Calculated properties

Ce2MnCuSi4 (space group Amm2, No. 38) by PET-OMat-S (machine-learned potential) -> cell volume V (Z = 2) 281.4 Å³
CdGe2SnO5 (space group P3m1) by optB88-vdW -> conventional cell volume 133.8 Å³, number of atoms in the cell 9
W5Mn3 (space group I4/mmm, No. 139) by HSE06 hybrid DFT (remark: doubtful) -> unit cell volume (Z = 2) 242.9 Å³
Pt5In (space group P2/m) by OFR2 -> volume of the unit cell (6 atoms) 94.30 Å³, volume per atom 15.72 Å³
Ta3O2 (space group P4/mmm) by r2SCAN meta-GGA -> volume of the conventional unit cell (5 atoms) 72.25 Å³
TiGeO4 (space group Cmmm, No. 65) by r2SCAN meta-GGA -> unit cell volume (12 atoms) 119.1 Å³, volume per atom 9.927 Å³
IrAsSe (space group P213) by DFT (PBEsol) -> cell volume 210.0 Å³, number of atoms in the cell 12
Mo2CoNiSi2 (space group R-3m, No. 166) by MACE-MPA-0 (machine-learned potential) (remark: doubtful: it relaxed to a cell whose proportions differ from the given one's by over 8%) -> cell volume V (hexagonal axes) 257.6 Å³, number of formula units Z 3, volume per atom 14.31 Å³
MgHfNiCu (space group F-43m, No. 216) by SevenNet-0 (machine-learned potential) -> volume of the unit cell (Z = 4) 244.8 Å³
YRh2Si2 (space group I4/mmm) by PET-OMat-S (machine-learned potential) -> conventional cell volume (10 atoms) 164.7 Å³, volume per atom 16.47 Å³
Ba2MgH6 (space group P-3m1, No. 164) by DFT (PBEsol) -> unit cell volume 121.4 Å³, number of formula units Z 1
ScPb2TaO6 (space group I4/m, No. 87) by DFT (PBEsol) -> volume of the conventional unit cell (20 atoms) 263.6 Å³
CdSnTe2 (space group P4mm, No. 99) by rVV10 -> unit cell volume (Z = 1) 136.5 Å³
BiMoO4 (space group C2/c, No. 15) by r2SCAN meta-GGA -> unit cell volume (Z = 4) 324.0 Å³
SrSi2-type barium disilicide by r2SCAN meta-GGA -> volume of the conventional unit cell 306.2 Å³, number of formula units Z 4
FePdPt2 (space group Pmmm, No. 47) by EAM (force field) -> unit cell volume 55.45 Å³, number of atoms in the cell 4
RbSe (space group P-6m2, No. 187) by DFT (PBEsol) -> unit cell volume 148.3 Å³, number of atoms in the cell 4
K6F4BrCl (space group C2/m, No. 12) by DFT-LDA -> conventional cell volume (24 atoms) 538.7 Å³
Ti3Cu2O (space group P4_132, No. 213) by r2SCAN+rVV10 -> conventional cell volume 298.6 Å³, number of formula units Z 4
Na2AgAuTe2 (space group P-6m2, No. 187) by r2SCAN meta-GGA -> cell volume (6 atoms) 159.6 Å³, volume per atom 26.59 Å³
ZrCo3 (space group R-3m, No. 166) by r2SCAN meta-GGA -> unit-cell volume (hexagonal axes, 36 atoms) 480.6 Å³
AgAuO·H2O (space group P21) by r2SCAN+rVV10 -> unit-cell volume 557.3 Å³, number of formula units Z 8, volume per atom 11.61 Å³
PdSi6 (space group C2/m) by r2SCAN meta-GGA -> unit cell volume (Z = 20) 2635 Å³
LaRu2B2 (space group Fddd, No. 70) by r2SCAN+rVV10 -> unit cell volume (Z = 8) 600.4 Å³